With r2SCAN+rVV10, we obtain for cubic LaRh2(110) on top of CrB-type TaB(111), fit 2 an ideal work of separation of 3.92 J m⁻², a shortest interfacial contact distance of 2.11 Å and a contact potential difference of -0.520 eV.
Calculations on eulytite-type Bi4Ge3O12(100) on top of cubic GaN(100) with r2SCAN+rVV10 yield an ideal work of separation of 2.99 J m⁻² and a shortest interfacial contact distance of 1.81 Å.